Computed values

Ba<sub>2</sub>Mn<sub>2</sub>P<sub>2</sub>N [C2/m]
functional: r²SCAN
field gradient Vzz (Ba): 1.45 ×10²¹ V/m²
field gradient's asymmetry (Ba): 0.71
quadrupole coupling size (Ba): 8.29 MHz
highest NQR line (Ba): 4.48 MHz
field gradient Vzz (Mn): -5.62 ×10²¹ V/m²
field gradient's asymmetry (Mn): 0.49

ScCoZn<sub>2</sub> [Cmcm]
functional: r²SCAN
field gradient Vzz (Sc): 2.82 ×10²¹ V/m²
field gradient's asymmetry (Sc): 0.38
quadrupole coupling size (Sc): 15.0 MHz
highest NQR line (Sc): 3.17 MHz
field gradient Vzz (Co): -3.41 ×10²¹ V/m²
field gradient's asymmetry (Co): 0.26

La6Rh3C [P21/c]
functional: r²SCAN
field gradient Vzz (C): -0.59 ×10²¹ V/m²
field gradient's asymmetry (C): 0.42

Hf<sub>2</sub>Nb<sub>2</sub>Ru [I4/mmm]
functional: r²SCAN
field gradient Vzz (Hf): -3.22 ×10²¹ V/m²
field gradient's asymmetry (Hf): 0.00
quadrupole coupling size (Hf): 263 MHz
highest NQR line (Hf): 56.3 MHz
field gradient Vzz (Nb): 4.44 ×10²¹ V/m²
field gradient's asymmetry (Nb): 0.00